{"compound": "CdMg4O5", "space_group": "I4/mmm", "method": "PBEsol", "conventional cell volume (20 atoms) [Å³]": 206.4}